Simulation summary

luzonite-type In3GaAs4 (P-43m), gallium vacancy (V_Ga) | r2SCAN+rVV10 with HSE06 band edges (remark: further charges may be stable) | transition level ε(+/3−) measured from the VBM 0.53 eV | transition level ε(+/3−) measured down from the CBM 0.05 eV
wolframite-type InVO4 (P2/c), Cl on O's site, site 4g at 0.25 0.12 0.61 | HSE06 (remark: further charges may be stable) | transition level ε(+/0) measured from the VBM 2.02 eV | transition level ε(+/0) measured down from the CBM 1.02 eV
GaAlN2 (I-42d), manganese-on-gallium substitution (Mn_Ga) | HSE06 | transition level ε(2+/+) measured from the VBM 0.55 eV | transition level ε(2+/+) measured down from the CBM 3.68 eV | transition level ε(+/0) measured from the VBM 1.08 eV | transition level ε(+/0) measured down from the CBM 3.15 eV | transition level ε(0/−) measured from the VBM 1.96 eV | transition level ε(0/−) measured down from the CBM 2.27 eV
BaGa2Se4 (Cccm), nitrogen-on-selenium substitution (N_Se), site 8l at 0.24 0.91 0 | HSE06 | transition level ε(+/0) measured from the VBM 0.05 eV | transition level ε(+/0) measured down from the CBM 2.76 eV | transition level ε(0/−) measured from the VBM 0.98 eV | transition level ε(0/−) measured down from the CBM 1.83 eV
In3AlO6 (R-3), interstitial hydrogen (H_i) | DD-RSH-CAM | transition level ε(+/0) measured from the VBM 4.52 eV | transition level ε(+/0) measured down from the CBM 0.03 eV
KNa2BO3 (Pmmn), barium-on-potassium substitution (Ba_K) | HSE06 | transition level ε(+/0) measured from the VBM 4.51 eV | transition level ε(+/0) measured down from the CBM 0.17 eV
CsTmZnSe3 (Cmcm), thulium-on-zinc antisite defect (Tm_Zn) | HSE06 (remark: further charges may be stable; 4f levels left out) | transition level ε(+/0) measured from the VBM 2.62 eV | transition level ε(+/0) measured down from the CBM 0.45 eV
AgBi2InS5 (Cmc21), tin-on-bismuth substitution (Sn_Bi), site 4a at 0 0.35 0.28 | HSE06 | transition level ε(+/−) measured from the VBM 0.18 eV | transition level ε(+/−) measured down from the CBM 1.68 eV
4H-carborundum (P63mc), arsenic–carbon defect pair (As_Si–C_i) | HSE06 | transition level ε(3+/2+) measured from the VBM 0.37 eV | transition level ε(3+/2+) measured down from the CBM 2.77 eV | transition level ε(2+/+) measured from the VBM 0.88 eV | transition level ε(2+/+) measured down from the CBM 2.26 eV | transition level ε(+/0) measured from the VBM 1.77 eV | transition level ε(+/0) measured down from the CBM 1.37 eV
β-trisilicon tetranitride, carbon–oxygen defect pair (C_Si–O_N) | HSE06 (remark: some electrons of C_Si–O_N(-3) may be the host's own) | transition level ε(2−/3−) measured from the VBM 5.02 eV | transition level ε(2−/3−) measured down from the CBM 0.75 eV
Cu2MoSe4 (P-42m), magnesium-on-copper substitution (Mg_Cu) | HSE06 (remark: further charges may be stable) | transition level ε(+/0) measured from the VBM 0.75 eV | transition level ε(+/0) measured down from the CBM 0.61 eV | transition level ε(0/−) measured from the VBM 1.31 eV | transition level ε(0/−) measured down from the CBM 0.04 eV
CaMgGe (Pnma), magnesium vacancy (V_Mg) | HSE06 | transition level ε(0/−) measured from the VBM 0.00 eV | transition level ε(0/−) measured down from the CBM 0.29 eV | transition level ε(−/2−) measured from the VBM 0.02 eV | transition level ε(−/2−) measured down from the CBM 0.27 eV
monoclinic zirconium(IV) oxide, nitrogen–fluorine defect pair (N_O–F_i) | HSE06 (remark: N_O–F_i(+3) can rearrange into a lower defect; the host may rearrange around N_O–F_i(+3); N_O–F_i(0) can rearrange into a lower defect; N_O–F_i can rearrange into a lower defect) | transition level ε(3+/0) measured from the VBM 1.95 eV | transition level ε(3+/0) measured down from the CBM 3.26 eV
1T-platinum disulphide (P-3m1), interstitial lithium (Li_i) | HSE06 | transition level ε(+/0) measured from the VBM 1.20 eV | transition level ε(+/0) measured down from the CBM 0.02 eV
BiGaTe (Cm), bismuth vacancy (V_Bi), site 2a at 0 0 0 | r2SCAN+rVV10 with HSE06 band edges | transition level ε(+/0) measured from the VBM 0.13 eV | transition level ε(+/0) measured down from the CBM 1.37 eV | transition level ε(0/−) measured from the VBM 0.93 eV | transition level ε(0/−) measured down from the CBM 0.57 eV
MgCdO2 (R-3m), manganese-on-magnesium substitution (Mn_Mg) | r2SCAN with HSE06 band edges | transition level ε(2+/+) measured from the VBM 2.10 eV | transition level ε(2+/+) measured down from the CBM 0.84 eV | transition level ε(+/0) measured from the VBM 2.53 eV | transition level ε(+/0) measured down from the CBM 0.40 eV
Ca2Hf7O16 (R-3), aluminum-on-hafnium substitution (Al_Hf), site 18f at 0.0 0.37 0.89 | r2SCAN with HSE06 band edges | transition level ε(0/−) measured from the VBM 1.21 eV | transition level ε(0/−) measured down from the CBM 4.76 eV
MgIn2SnAs4 (I-42m), Li on Mg's site | DD-RSH-CAM | transition level ε(0/−) measured from the VBM 0.03 eV | transition level ε(0/−) measured down from the CBM 1.01 eV
ZrSiO4 (I41/amd), N on O's site next to Y on Zr's site | r²SCAN (remark: the host may rearrange around N_O–Y_Zr(+1)) | transition level ε(+/0) measured from the VBM 0.51 eV
LaZnPO (P4/nmm), lanthanum vacancy (V_La) | r2SCAN with HSE06 band edges | transition level ε(0/−) measured from the VBM 0.02 eV | transition level ε(0/−) measured down from the CBM 1.42 eV | transition level ε(−/2−) measured from the VBM 0.07 eV | transition level ε(−/2−) measured down from the CBM 1.36 eV | transition level ε(2−/3−) measured from the VBM 0.16 eV | transition level ε(2−/3−) measured down from the CBM 1.27 eV
HgBeTe2 (I-42d), Te on Hg's site | r2SCAN+rVV10 with HSE06 band edges | transition level ε(−/2−) measured from the VBM 1.42 eV | transition level ε(−/2−) measured down from the CBM 0.49 eV
tetragonal barium metatitanate, tungsten-on-titanium substitution (W_Ti) | r2SCAN with HSE06 band edges (remark: further charges may be stable; By its imaginary polar vibration the perfect crystal would distort at 0 K, and these numbers are for the undistorted form) | transition level ε(2+/+) measured from the VBM 3.08 eV
Zn2GaPN4 (I-4), gallium vacancy (V_Ga) | HSE06 | transition level ε(0/−) measured from the VBM 1.48 eV | transition level ε(0/−) measured down from the CBM 2.40 eV | transition level ε(−/2−) measured from the VBM 1.51 eV | transition level ε(−/2−) measured down from the CBM 2.37 eV | transition level ε(2−/3−) measured from the VBM 2.11 eV | transition level ε(2−/3−) measured down from the CBM 1.77 eV
gallium monoselenide (GaSe) (C2/m), selenium vacancy (V_Se), site 4i at 0.34 0 0.94 | r2SCAN+rVV10 with HSE06 band edges (remark: further charges may be stable) | transition level ε(2+/0) measured from the VBM 0.09 eV | transition level ε(2+/0) measured down from the CBM 2.07 eV | transition level ε(0/−) measured from the VBM 1.50 eV | transition level ε(0/−) measured down from the CBM 0.65 eV | transition level ε(−/2−) measured from the VBM 1.76 eV | transition level ε(−/2−) measured down from the CBM 0.40 eV